Computed values

MgZn₂O₃ (P6₃mc) | SevenNet-l3i5 (machine-learned potential) | cell volume 148.2 Å³ | number of atoms in the cell 12